r2SCAN meta-GGA gives GaCu₃Ni₂ (Cmcm, no. 63) a hull distance of 70 meV per atom, a crystal binding energy relative to isolated atoms of 4.08 eV per atom, an electronic density of states at the Fermi level N(EF) of 0.41 per eV per atom, a γ_band of 5.88 mJ/(mol K²) and a volumetric mass density of 9.15 g/cc. r2SCAN+rVV10 gives AcLaI₄ (P2/m, no. 10) a hull distance of 105 meV per atom, a crystal binding energy relative to isolated atoms of 3.87 eV per atom, an electronic density of states at the Fermi level N(EF) of 0.70 per eV per atom, a γ_band of 9.90 mJ/(mol K²), a volumetric mass density of 5.82 g/cc and an E_form (SOC) of -1.539 eV per atom. r2SCAN+rVV10 predicts that ThLa₄P₅ (I4/m, no. 87) has a hull distance of 3 meV per atom, a crystal binding energy relative to isolated atoms of 5.93 eV per atom, an electronic density of states at the Fermi level N(EF) of 0.22 per eV per atom, a γ_band of 5.3 mJ/(mol K²), a volumetric mass density of 5.79 g/cc and an E_form (SOC) of -1.830 eV per atom. r2SCAN+rVV10 gives SnGaIn₂Se₆ (C2/c, no. 15) a hull distance of 102 meV per atom, a crystal binding energy relative to isolated atoms of 3.33 eV per atom, an electronic density of states at the Fermi level N(EF) of 0.17 per eV per atom, a γ_band of 3.9 mJ/(mol K²), a volumetric mass density of 5.44 g/cc and an E_form (SOC) of -0.525 eV per atom. r2SCAN meta-GGA gives GaZnGd (P6₃/mmc, no. 194) a hull distance of 19 meV per atom, a crystal binding energy relative to isolated atoms of 3.39 eV per atom, an electronic density of states at the Fermi level N(EF) of 0.52 per eV per atom, a γ_band of 3.63 mJ/(mol K²) and a volumetric mass density of 7.92 g/cc. r2SCAN+U predicts that Fe₂MgO₅ (Cmcm, no. 63) has a phonon contribution to the entropy (T = 50 K) of 4.8 J/(mol K), a phonon contribution to the entropy (T = 100 K) of 24.8 J/(mol K), a phonon contribution to the entropy (T = 200 K) of 81.6 J/(mol K), a phonon contribution to the entropy (T = 298 K) of 135.2 J/(mol K), a phonon contribution to the entropy (T = 600 K) of 254.4 J/(mol K) and a phonon contribution to the entropy (T = 1000 K) of 351.2 J/(mol K). r2SCAN meta-GGA predicts that Au₂Ca₄Sr (P2₁/m, no. 11) has a hull distance of 51 meV per atom, a crystal binding energy relative to isolated atoms of 2.93 eV per atom, an electronic density of states at the Fermi level N(EF) of 0.83 per eV per atom, a γ_band of 13.65 mJ/(mol K²), a volumetric mass density of 4.66 g/cc and an E_form (SOC) of -0.522 eV per atom. r2SCAN meta-GGA predicts that Nb3SiB (Cmcm) has a hull distance of 105 meV per atom, a crystal binding energy relative to isolated atoms of 6.68 eV per atom, an electronic density of states at the Fermi level N(EF) of 0.31 per eV per atom, a γ_band of 3.60 mJ/(mol K²) and a volumetric mass density of 7.08 g/cc. PBEsol+DMFT predicts that Cr₃Ge (Fm3̄m, no. 225) (+1% biaxial strain in the (111) plane) has a γ of 16.648 mJ/(mol K²). PBEsol+DMFT predicts that Nb₂GeSTe (P3m1, no. 156) has a γ of 5.075 mJ/(mol K²). DFT (PBEsol) gives L12 Ti3Al (Pm-3m) a lowest Γ-point phonon frequency excluding acoustic modes (imaginary reported as negative) of 216.7 cm⁻¹, a directionally averaged linear coefficient of thermal expansion (CTE) at 300 K of 9.346 10⁻⁶/K, a mean Gruneisen parameter ⟨γ⟩ (300 K) of 1.390, a Cp at 300 K of 94.64 J/(mol K) and an absolute entropy at 298.15 K of 107.44 J/(mol K). In the lab, Ti3Al (P63/mmc) shows a linear thermal expansion coefficient of 12 10⁻⁶/K (296 to 1273 K). r2SCAN meta-GGA gives zinc-blende MgSe (F-43m) (at 1.5 GPa) a directionally averaged linear coefficient of thermal expansion (CTE) at 300 K of 4.096 10⁻⁶/K, a mean Gruneisen parameter ⟨γ⟩ (300 K) of 0.468, a Cp at 300 K of 45.60 J/(mol K) and an absolute entropy at 298.15 K of 63.38 J/(mol K). In the lab, MgSe (rock salt, Fm-3m) at ambient pressure shows a heat capacity of 47.98 J/(mol K) (298 K) and a standard entropy of 62.76 J/(mol K) (298 K). PBEsol+DMFT predicts that ZrTiNi (P4/nmm) (on the lattice of ZrTiPd) has a γ of 12.162 mJ/(mol K²). r2SCAN meta-GGA gives CeIrIn (P-62m) a hull distance of 0.0 meV per atom, a crystal binding energy relative to isolated atoms of 5.27 eV per atom, an electronic density of states at the Fermi level N(EF) of 1.23 per eV per atom, a γ_band of 8.70 mJ/(mol K²), a volumetric mass density of 11.32 g/cc and an E_form (SOC) of -0.771 eV per atom. r2SCAN meta-GGA predicts that Sn₄AuRh (P4/mmm, no. 123) has a hull distance of 24 meV per atom, a crystal binding energy relative to isolated atoms of 3.88 eV per atom, an electronic density of states at the Fermi level N(EF) of 0.33 per eV per atom, a γ_band of 4.74 mJ/(mol K²), a volumetric mass density of 9.30 g/cc and an E_form (SOC) of -0.230 eV per atom. r2SCAN meta-GGA predicts that Cu4Au4Al3 (I4/mmm) has a hull distance of 31 meV per atom, a crystal binding energy relative to isolated atoms of 3.88 eV per atom, an electronic density of states at the Fermi level N(EF) of 0.26 per eV per atom, a γ_band of 6.7 mJ/(mol K²), a volumetric mass density of 11.78 g/cc and an E_form (SOC) of -0.255 eV per atom. r2SCAN+rVV10, harmonic predicts that AlHg₂CuTe₄ (I4̄, no. 82) (element: Hg) has an edge wavenumber ratio ν_high/ν_low for the first gap in the r2SCAN lattice vibration spectrum (1 in the absence of a gap) of 1.11, a zero-point vibrational energy (ZPVE) from the r2SCAN meta-GGA of 22.6 meV per atom, a vibrational entropy S_vib at 298 K (r2SCAN) of 362.4 J/(mol K), an average vibrational frequency of Hg (r2SCAN) of 60 cm⁻¹, a r²SCAN average force constant of mercury of 63 N/m and a one-dimensional root-mean-square displacement of mercury at 0 K from r2SCAN of 0.0461 Å. r2SCAN meta-GGA gives Rb₂Zn(H₂P₂O₇)₂·2H₂O (P1̄, no. 2) a molar heat capacity at constant volume at 50 K of 108 J/(mol K), a molar heat capacity at constant volume at 100 K of 208 J/(mol K), a molar heat capacity at constant volume at 200 K of 338 J/(mol K), a molar heat capacity at constant volume at 298 K of 428 J/(mol K), a molar heat capacity at constant volume at 600 K of 589 J/(mol K) and a molar heat capacity at constant volume at 1000 K of 670 J/(mol K). r2SCAN meta-GGA predicts that ThTl₃F₇ (Cmcm, no. 63) has a molar heat capacity at constant volume at 50 K of 107 J/(mol K), a molar heat capacity at constant volume at 100 K of 177 J/(mol K), a molar heat capacity at constant volume at 200 K of 236 J/(mol K), a molar heat capacity at constant volume at 298 K of 255 J/(mol K), a molar heat capacity at constant volume at 600 K of 270 J/(mol K) and a molar heat capacity at constant volume at 1000 K of 273 J/(mol K). r2SCAN meta-GGA predicts that Sr₂MgB₂O₆ (C2/m, no. 12) has a molar heat capacity at constant volume at 50 K of 26 J/(mol K), a molar heat capacity at constant volume at 100 K of 81 J/(mol K), a molar heat capacity at constant volume at 200 K of 148 J/(mol K), a molar heat capacity at constant volume at 298 K of 185 J/(mol K), a molar heat capacity at constant volume at 600 K of 238 J/(mol K) and a molar heat capacity at constant volume at 1000 K of 258 J/(mol K). DFT (PBEsol) gives LaTeF (P4/nmm, no. 129) an absolute entropy at 298.15 K of 111.57 J/(mol K). r2SCAN meta-GGA gives AuPtLa₂ (Amm2, no. 38) a hull distance of 13 meV per atom, a crystal binding energy relative to isolated atoms of 5.32 eV per atom, an electronic density of states at the Fermi level N(EF) of 0.82 per eV per atom, a γ_band of 7.72 mJ/(mol K²), a volumetric mass density of 10.51 g/cc and an E_form (SOC) of -1.074 eV per atom. r2SCAN+rVV10 predicts that NaMg₂(SO₃)₂(OH)·H₂O (P1̄, no. 2) has a molar heat capacity at constant volume at 50 K of 37 J/(mol K), a molar heat capacity at constant volume at 100 K of 102 J/(mol K), a molar heat capacity at constant volume at 200 K of 194 J/(mol K), a molar heat capacity at constant volume at 298 K of 250 J/(mol K), a molar heat capacity at constant volume at 600 K of 326 J/(mol K) and a molar heat capacity at constant volume at 1000 K of 358 J/(mol K). r2SCAN meta-GGA predicts that Au₂PrSi₂ (I4/mmm, no. 139) has a molar heat capacity at constant volume at 50 K of 51.0 J/(mol K), a molar heat capacity at constant volume at 100 K of 82.5 J/(mol K), a molar heat capacity at constant volume at 200 K of 108.5 J/(mol K), a molar heat capacity at constant volume at 298 K of 116.5 J/(mol K), a molar heat capacity at constant volume at 600 K of 122.5 J/(mol K) and a molar heat capacity at constant volume at 1000 K of 124.0 J/(mol K).